Calculated properties

At the the RPA on formation and cohesion (on PBEsol's orbitals) level, Li3Ga2H8(BH4) (space group C2) shows a RPA cohesive energy of 2.59 eV/atom and a RPA-calculated E_form of -0.18 eV/atom.
At the the RPA on formation and cohesion (on PBE's orbitals) level, NiCoAs2 (space group #164) shows a RPA cohesive energy of 3.71 eV/atom and a RPA-calculated E_form of -0.27 eV/atom.
At the the RPA on formation and cohesion (on PBEsol's orbitals) level, KIO4 (space group #13) shows a RPA cohesive energy of 2.59 eV/atom.